We ran HSE06 hybrid DFT on alpha-Sr3(PO4)2 (space group R-3m) and found that its computed electronic band gap is 7.54 eV.
We ran r²SCAN+rVV10 on C$_{20}$H$_{28}$Cu$_3$N$_4$O$_{16}$ (space group P$\bar{1}$) and found that its energy above the ground-state hull is 167 meV per atom, its E$_{coh}$ is 4.74 eV atom⁻¹ and its volumetric mass density is 1.95 g/cm^3.
When InNi$_2$Zn$_3$ (space group P6/mmm) is calculated with r2SCAN meta-GGA, the V$_{zz}$ at the Ni nucleus is 0.99 ×10²¹ V/m², the EFG asymmetry parameter η at the Ni site is 0.00, the absolute value of the nuclear quadrupole coupling constant of nickel is 3.87 MHz, the highest-frequency Ni NQR line is 1.94 MHz, the V$_{zz}$ at the Zn nucleus is 8.70 ×10²¹ V/m² and the EFG asymmetry parameter η at the Zn site is 0.11.
When Cl$_8$FeLi$_6$ (space group I4/mmm) is calculated with r²SCAN+U, the net spin moment is 0.00 μB/atom.